Calculated properties

r2SCAN meta-GGA predicts that monoclinic Bi7Li3S12 (C2/m) has a calculated energy gap of 1.55 eV.